First-principles data

At the r²SCAN level, TaZr7 [Fm-3m, #225] shows an E_above_hull of 137 meV per atom, a cohesion energy of 5.84 eV per atom, a total DOS at the Fermi energy of 1.33 per eV per atom, a γ_band of 25.20 mJ/(mol K²), a ρ of 7.56 g cm⁻³ and a formation enthalpy with spin-orbit coupling of 0.134 eV per atom. According to r²SCAN, AlCuGd [P-62m, #189] has an E_above_hull of 0.0 meV per atom, a cohesion energy of 4.28 eV per atom, a total DOS at the Fermi energy of 0.51 per eV per atom, a γ_band of 3.60 mJ/(mol K²) and a ρ of 7.11 g cm⁻³. According to r²SCAN, Pd6GaAl [P4/mmm] has an E_above_hull of 55 meV per atom, a cohesion energy of 4.40 eV per atom, a total DOS at the Fermi energy of 0.77 per eV per atom, a γ_band of 14.64 mJ/(mol K²) and a ρ of 10.47 g cm⁻³. According to r²SCAN, Nb2V3W6 [C2/m] has an E_above_hull of 40 meV per atom, a cohesion energy of 6.84 eV per atom, a total DOS at the Fermi energy of 0.59 per eV per atom, a γ_band of 15.3 mJ/(mol K²), a ρ of 13.99 g cm⁻³ and a formation enthalpy with spin-orbit coupling of -0.034 eV per atom. At the r²SCAN level, Cu3FeS4 [P-43m] shows an E_above_hull of 49 meV per atom, a cohesion energy of 3.89 eV per atom, a total DOS at the Fermi energy of 0.35 per eV per atom, a γ_band of 6.64 mJ/(mol K²) and a ρ of 4.12 g cm⁻³. In the lab, Cu3FeS4 (idaite) shows a density of 4.2 g/cm³ (specific gravity). At the r²SCAN level, Fe3RhPd4 [Pmma] shows an E_above_hull of 84 meV per atom, a cohesion energy of 4.58 eV per atom, a total DOS at the Fermi energy of 0.56 per eV per atom, a γ_band of 10.48 mJ/(mol K²) and a ρ of 10.38 g cm⁻³. According to r²SCAN, SnPd5La2 [I4mm, #107] has an E_above_hull of 89 meV per atom, a cohesion energy of 4.74 eV per atom, a total DOS at the Fermi energy of 0.12 per eV per atom, a γ_band of 2.24 mJ/(mol K²), a ρ of 9.14 g cm⁻³ and a formation enthalpy with spin-orbit coupling of -0.782 eV per atom. At the r²SCAN level, Sn2Zn2Ba3 [C2/m, #12] shows an E_above_hull of 90 meV per atom, a cohesion energy of 2.77 eV per atom, a total DOS at the Fermi energy of 0.50 per eV per atom, a γ_band of 8.33 mJ/(mol K²), a ρ of 5.27 g cm⁻³ and a formation enthalpy with spin-orbit coupling of -0.542 eV per atom. At the r2SCAN+rVV10 level, FeO7S [P-1, #2] shows an E_above_hull of 100 meV per atom, a cohesion energy of 4.16 eV per atom, a total DOS at the Fermi energy of 0.28 per eV per atom, a γ_band of 6.03 mJ/(mol K²) and a ρ of 2.82 g cm⁻³. At the r²SCAN level, GaPtIrMn [I-4m2, #119] shows an E_above_hull of 9 meV per atom, a cohesion energy of 5.33 eV per atom, a total DOS at the Fermi energy of 0.20 per eV per atom, a γ_band of 1.92 mJ/(mol K²), a ρ of 14.93 g cm⁻³ and a formation enthalpy with spin-orbit coupling of -0.587 eV per atom. At the r²SCAN level, Ga2ZnAu3 [Pmmn, #59] shows an E_above_hull of 20 meV per atom, a cohesion energy of 3.11 eV per atom, a total DOS at the Fermi energy of 0.20 per eV per atom, a γ_band of 2.82 mJ/(mol K²), a ρ of 13.03 g cm⁻³ and a formation enthalpy with spin-orbit coupling of -0.215 eV per atom. According to r²SCAN, Zn2Au2MgLa [P-3m1, #164] has an E_above_hull of 0.0 meV per atom, a cohesion energy of 3.18 eV per atom, a total DOS at the Fermi energy of 0.58 per eV per atom, a γ_band of 8.28 mJ/(mol K²), a ρ of 9.30 g cm⁻³ and a formation enthalpy with spin-orbit coupling of -0.628 eV per atom.